DFT results

1. Ca6N3I2Cl (P-3m1), temperature: 300, grain: 20, mass of: Cl, mass: 79.9: Boltzmann equation in r2SCAN, with Cl's mass set to 79.9 average lattice thermal conductivity at 300 K (BTE, r2SCAN) with the atomic mass of one element changed 3.90 W/mK, largest eigenvalue of κ_lat (r2SCAN, phonon BTE, T = 300 K, one element's mass altered) 4.78 W/mK, κ_lat along the lowest-conductivity axis (T = 300 K, BTE, r²SCAN, mass of one atomic species changed) 2.14 W/mK, ratio of κ_ph along the most conductive direction to that along the least conductive at 300 K with one element assigned a different mass (Boltzmann transport, r²SCAN meta-GGA) 2.23, isotopically pure average lattice thermal conductivity at 300 K (r2SCAN, BTE, one element's mass changed) 3.93 W/mK, r²SCAN BTE mode-averaged phonon linewidth normalized by frequency at 300 K with mass substitution on one element 3.11 %
2. Ca2GeSiN4 (I-4), La on Ca's site, site 2a at 0 0 0, in equilibrium with the phases into which the crystal would decompose: r2SCAN with HSE06 band edges (remark: further charges may be stable) formation energy with the Fermi level at midgap 0.76 eV
3. BaCa2GeBr8 (P2/m): r2SCAN+rVV10 absolute value of the nuclear quadrupole coupling constant of calcium 0.762 MHz, highest Ca NQR frequency 0.158 MHz, Ge-site V_zz 2.54 ×10²¹ V/m², quadrupole asymmetry parameter for germanium 0.27, absolute value of the nuclear quadrupole coupling constant of germanium 12.0 MHz, highest Ge NQR frequency 2.00 MHz
4. Zr2Ti2O (P4/mmm), -1.6% biaxial strain in the (110) plane: GGA-PBEsol reflectance R at λ = 589 nm 61.31 %, index of refraction n for 589 nm light 3.276, 589 nm extinction coefficient 3.948, index of refraction n for 193 nm light 1.063, 193 nm extinction coefficient 1.855
5. C18H18Br2O10 (P-1): HSE06 computed minimum direct band gap 3.91 eV, computed E_gap with SO coupling 3.72 eV
6. montroseite VO2H: r2SCAN+U effective valence band density of states (300 K) 1.6e+20 cm⁻³, separation of the two highest valence bands in the VBM spin channel 0.00 eV, ΔE to VB top of opposite spin 2.63 eV
7. FeMn3Co4 (Im-3m): SevenNet-l3i5 (machine-learned potential) average volume per atom 10.7 A^3/atom
8. Cs8As2Se (Immm): r2SCAN+rVV10 computed E_g 0.65 eV
9. InPtBa (P213): r²SCAN compression modulus 47 GPa
10. Ce3Li4Se8 (R-3m): r2SCAN+SOC band gap E_g including spin-orbit coupling (r2SCAN) 0.86 eV
11. TlGeS3 (P-31m): rev-vdW-DF2 elastic tensor component C44 6.32 GPa, Poisson's ratio (Hill) 0.296
12. chalcopyrite Ga0.5Al0.5As, carbon replacing arsenic, in the growth that favours it most: r2SCAN with HSE06 band edges formation energy with the Fermi level at midgap 1.20 eV
13. CaMgPuN3 (P21/m): HSE06 computed E_g 0.60 eV
14. Sr4AsSe2Cl (I4/mmm): HSE06 computed minimum direct band gap 1.91 eV, computed E_gap with SO coupling 1.85 eV
15. A-La2O3, complex of hafnium replacing lanthanum and the oxygen vacancy: PBE0 binding energy of the complex for Hf(La)^• + V(O)^•• ⇌ (Hf(La)–V(O))^••• (> 0 is attractive) 0.62 eV, binding energy of the complex for Hf(La)^• + V(O)^• ⇌ (Hf(La)–V(O))^•• (> 0 is attractive) 0.23 eV, binding energy of the complex for Hf(La)^• + V(O)^× ⇌ (Hf(La)–V(O))^• (> 0 is attractive) 0.18 eV
16. Ba2In2O5 (Ima2), interstitial H: r2SCAN with HSE06 band edges (-/+) defect level above the top of the valence band 1.97 eV
17. MnMg4Te4Se (I-4): HSE06 ω_max(Γ) in HSE06 without LO-TO splitting 282 cm^-1, band strength A of the most intense infrared absorption with the HSE06 hybrid functional 747 km/mol per formula unit, HSE06 total integrated infrared absorption intensity per unit volume 7.88 km/mol per Å³, HSE06-calculated ratio of the strongest infrared line's strength to the summed strength of all lines 30 %
18. In7Y8SbO24(110) surface (P-1): r²SCAN surface formation energy 1.08 J/m2
19. MnTi4C5 (I4/m), double counting: fixed, bands: r2scan, kelvin: 600: r2SCAN+DMFT at 600 K with a fixed double counting proportion of states on the magnetic ions at the poorer edge of the DMFT band gap, defined as 0 if the gap is absent or set by a broad band 0.00 %
20. sodalite-type Mg4P6N12S: r²SCAN shear modulus μ 78.2 GPa, Young's modulus 201 GPa, Poisson's ratio σ 0.28, crystallographic density D_x 2.82 g/cm³, bulk modulus 153 GPa, universal anisotropic index 0.29
21. Ta2BaO6 (C2/m): r²SCAN min. optical phonon freq. at Γ (imag. as negative) 79.54 cm^-1, Tr(κ_L)/3 at 300 K 4.910 W/mK, average κ_L at 300 K (isotopically pure) 4.919 W/mK
22. C20H20AgF6N4Sb (I-4): r2SCAN+rVV10 n-type DOS effective mass 2.6 m_0, effective density of states in the conduction band at 300 K 1.1e+20 cm⁻³, energy separation to the next conduction band 0.23 eV, DOS effective mass m*_DOS (holes) 25 m_0, effective valence band density of states (300 K) 3.2e+21 cm⁻³, energy separation between the two highest valence bands 0.27 eV
23. Mg2PdGa3 (Pmm2): r²SCAN unscreened free-carrier plasma energy ħω_p 6.71 eV, unscreened plasma energy (minimum over polarisation directions) 5.12 eV, lowest bulk plasmon energy 13.11 eV, plasmonic figure of merit −ε′/ε″ at 633 nm 0.38, absorptance averaged over the solar spectrum in the opaque limit 25 %, visible light transmittance of a 10 nm film 15 %
24. ordered Si0.75Ge0.25O2 (Pmmm): r²SCAN static relative permittivity 11.5